DFT results

- La2Cu4Ga3Ge (lanthanum copper gallium germanide) (P-4m2, no. 115): r2SCAN meta-GGA energy above hull (E_hull) 49 meV per atom, E_coh 4.07 eV per atom, DOS(EF) 0.49 per eV per atom, Sommerfeld constant without mass enhancement 11.5 mJ/(mol K²), volumetric mass density 7.39 g/cm3
- Cs2H12N6Sn (P-3, no. 147): r2SCAN+rVV10 phonon contribution to the entropy (T = 50 K) 50 J/(mol K), phonon contribution to the entropy (T = 100 K) 113 J/(mol K), phonon contribution to the entropy (T = 200 K) 231 J/(mol K), phonon contribution to the entropy (T = 298 K) 332 J/(mol K), phonon contribution to the entropy (T = 600 K) 556 J/(mol K), phonon contribution to the entropy (T = 1000 K) 754 J/(mol K)
- Zr2FePtBi2 (I-42d): r2SCAN meta-GGA phonon contribution to the entropy (T = 50 K) 24.6 J/(mol K), phonon contribution to the entropy (T = 100 K) 78.0 J/(mol K), phonon contribution to the entropy (T = 200 K) 162.0 J/(mol K), phonon contribution to the entropy (T = 298 K) 217.8 J/(mol K), phonon contribution to the entropy (T = 600 K) 319.2 J/(mol K), phonon contribution to the entropy (T = 1000 K) 395.4 J/(mol K)
- RbCu4F8 (C2/m): r2SCAN meta-GGA energy above hull (E_hull) 86 meV per atom, E_coh 3.68 eV per atom, DOS(EF) 0.97 per eV per atom, Sommerfeld constant without mass enhancement 29.8 mJ/(mol K²), volumetric mass density 3.59 g/cm3
- Co-Cu compound CoCu5 (Cmmm, no. 65): PBEsol+DMFT Sommerfeld coefficient γ 56.976 mJ/(mol K²)
- Mn2FeGe5 (manganese iron germanide) (P-4n2, no. 118): r2SCAN meta-GGA constant-volume heat capacity at 50 K 48.0 J/(mol K), constant-volume heat capacity at 100 K 118.4 J/(mol K), constant-volume heat capacity at 200 K 171.2 J/(mol K), constant-volume heat capacity at 298 K 185.6 J/(mol K), constant-volume heat capacity at 600 K 196.0 J/(mol K), constant-volume heat capacity at 1000 K 198.4 J/(mol K)
- MgAl(HPO4)(PO4)·2H2O (P21): r2SCAN meta-GGA constant-volume heat capacity at 50 K 34 J/(mol K), constant-volume heat capacity at 100 K 99 J/(mol K), constant-volume heat capacity at 200 K 198 J/(mol K), constant-volume heat capacity at 298 K 262 J/(mol K), constant-volume heat capacity at 600 K 361 J/(mol K), constant-volume heat capacity at 1000 K 408 J/(mol K)
- PdSn3-based alloy with site fractions of 4/8 Ni on the Pd sublattice and 10/24 Pb on the Sn sublattice: r2SCAN meta-GGA (remark: it fails the test of stability) relative formation volume ΔVf/V_elements -5.49 %, formation enthalpy ΔHf -0.162 eV/atom, reaction energy for formation from competing phases 0.067 eV/atom
- ordered Ba0.5Ca0.5Se (R-3m, no. 166): r2SCAN meta-GGA entropy at 298.15 K 80.62 J/(mol K)
- Pu-Mn-Al compound PuMnAl2 (Cmcm, no. 63): r2SCAN, harmonic upper bound over lower bound of the lowest forbidden phonon frequency range (DFT-r2SCAN, 1 if there is none) 1.1, zero-point energy EZP from r2SCAN phonons 36.1 meV per atom, r2SCAN phonon entropy Sph(298 K) 124.8 J/(mol K)
- V-W compound VW8 (I4/mmm, no. 139): PBEsol+DMFT Sommerfeld coefficient γ 9.045 mJ/(mol K²)
- MgScHfS4 (magnesium scandium hafnium sulfide) (Imma, no. 74): r2SCAN meta-GGA energy above hull (E_hull) 39 meV per atom, E_coh 5.28 eV per atom, DOS(EF) 0.37 per eV per atom, Sommerfeld constant without mass enhancement 6.09 mJ/(mol K²), volumetric mass density 4.17 g/cm3, DFT+SOC formation energy -1.863 eV per atom
- Ti3Au5 (P4/mmm): r2SCAN meta-GGA energy above hull (E_hull) 30 meV per atom, E_coh 4.35 eV per atom, DOS(EF) 0.53 per eV per atom, Sommerfeld constant without mass enhancement 10.00 mJ/(mol K²), volumetric mass density 13.81 g/cm3, DFT+SOC formation energy -0.488 eV per atom
- zinc blende AsGa (F-43m, no. 216): DFT (PBEsol) mean linear expansion coefficient α at room temperature 6.073 ppm/°C, average Grüneisen parameter at room temperature 0.744, Cp at room temperature 46.70 J/(mol K), entropy at 298.15 K 66.22 J/(mol K); vs measured: linear thermal expansion coefficient 5.7 10⁻⁶/K (zincblende), Grüneisen parameter 0.72 (298 K), heat capacity 50.6 J/(mol K) (zincblende, 300 K), standard entropy 64.2 J/(mol K) (298 K)
- Hf-Re-Ir compound Hf12Re3Ir49 (Fm-3m, no. 225): r2SCAN, harmonic upper bound over lower bound of the lowest forbidden phonon frequency range (DFT-r2SCAN, 1 if there is none) 1, zero-point energy EZP from r2SCAN phonons 26.7 meV per atom, r2SCAN phonon entropy Sph(298 K) 2259 J/(mol K)
- Tb5O4(SeO3)2Cl3 (C2/m): r2SCAN meta-GGA phonon contribution to the entropy (T = 50 K) 52 J/(mol K), phonon contribution to the entropy (T = 100 K) 162 J/(mol K), phonon contribution to the entropy (T = 200 K) 358 J/(mol K), phonon contribution to the entropy (T = 298 K) 510 J/(mol K), phonon contribution to the entropy (T = 600 K) 820 J/(mol K), phonon contribution to the entropy (T = 1000 K) 1064 J/(mol K)
- OsSeTe (P2_13, no. 198), element: Te: PBEsol, harmonic, at constant volume PBEsol harmonic phonon heat capacity CV at 298 K 70.2 J/(mol K)
- ordered inverse spinel O4TiZn2: r2SCAN meta-GGA constant-volume heat capacity at 50 K 20.3 J/(mol K), constant-volume heat capacity at 100 K 56.0 J/(mol K), constant-volume heat capacity at 200 K 109.2 J/(mol K), constant-volume heat capacity at 298 K 136.5 J/(mol K), constant-volume heat capacity at 600 K 163.1 J/(mol K), constant-volume heat capacity at 1000 K 170.1 J/(mol K); vs measured: O4TiZn2 (Fd-3m): heat capacity 32.821 cal/(mol K) (298 K)
- Mg6S5Se (C2/m, no. 12): r2SCAN meta-GGA constant-volume heat capacity at 50 K 41 J/(mol K), constant-volume heat capacity at 100 K 146 J/(mol K), constant-volume heat capacity at 200 K 244 J/(mol K), constant-volume heat capacity at 298 K 271 J/(mol K), constant-volume heat capacity at 600 K 292 J/(mol K), constant-volume heat capacity at 1000 K 296 J/(mol K)
- YHf3Zr2N6 (yttrium hafnium zirconium nitride) (C2/m, no. 12): r2SCAN meta-GGA energy above hull (E_hull) 42 meV per atom, E_coh 7.21 eV per atom, DOS(EF) 0.26 per eV per atom, Sommerfeld constant without mass enhancement 7.4 mJ/(mol K²), volumetric mass density 10.11 g/cm3, DFT+SOC formation energy -1.928 eV per atom
- GdMgGa (P-62m): r2SCAN meta-GGA energy above hull (E_hull) 0.0 meV per atom, E_coh 3.39 eV per atom, DOS(EF) 0.12 per eV per atom, Sommerfeld constant without mass enhancement 0.81 mJ/(mol K²), volumetric mass density 6.06 g/cm3
- La2Al2Ge (Cmcm): r2SCAN meta-GGA energy above hull (E_hull) 2 meV per atom, E_coh 4.51 eV per atom, DOS(EF) 0.40 per eV per atom, Sommerfeld constant without mass enhancement 4.75 mJ/(mol K²), volumetric mass density 5.19 g/cm3
- Hf2FeIr2NiAl2 (P-4m2): PBEsol+DMFT Sommerfeld coefficient γ 14.064 mJ/(mol K²)
- Hf-Mo-Ni compound Hf2MoNi (Fm-3m, no. 225): r2SCAN meta-GGA energy above hull (E_hull) 92 meV per atom, E_coh 5.98 eV per atom, DOS(EF) 0.48 per eV per atom, Sommerfeld constant without mass enhancement 4.48 mJ/(mol K²), volumetric mass density 12.59 g/cm3, DFT+SOC formation energy -0.238 eV per atom